Simulation summary

Formula & Symmetry & Theory & Remark & Average H$_{2}$ desorption energy for complete release (RPA) [eV per molecule] \\
\hline
AlMgLiH$_{6}$ & P321 & the RPA on a reaction (on r2SCAN's orbitals) & - & 0.66 \\
NaLaMgH6 & P3 & the RPA on a reaction (on r2SCAN's orbitals, with some energies from r2SCAN) & from its rivals & 1.21 \\